First-principles data

Hg0.3125Cd0.6875S0.125Te0.875/InSb, pseudomorphic on InSb(110) by HSE06 + SOC (remark: this method failed a lab check: barrier for electrons) → conduction-band edge of the second layer above that of the first layer 0.083 eV
Ge/Al0.75Ga0.25As on Ge(110) by HSE06 + SOC (remark: this method failed a lab check: barrier for electrons) → conduction-band edge of the second layer above that of the first layer 0.145 eV
β-Al0.75Ga1.25O3/β-AlIn0.25Ga0.75O3, pseudomorphic on β-Ga2O3(010) by a dielectric-dependent hybrid + SOC → conduction-band edge of the second layer above that of the first layer -0.142 eV, calculated bandgap of the first layer 5.78 eV, calculated bandgap of the second layer 5.73 eV
β-In0.25Ga1.75O3/β-Al0.25In0.25Ga1.5O3, pseudomorphic on β-Ga2O3(001) by a dielectric-dependent hybrid + SOC → conduction-band edge of the second layer above that of the first layer 0.164 eV, calculated bandgap of the first layer 4.86 eV, calculated bandgap of the second layer 5.04 eV
Hg0.1875Cd0.8125S/MgS0.75Te0.25, pseudomorphic on InP(001) by HSE06 + SOC → conduction-band edge of the second layer above that of the first layer 1.598 eV, valence-band edge of the first layer above that of the second layer -0.237 eV, calculated bandgap of the first layer 1.727 eV, calculated bandgap of the second layer 3.087 eV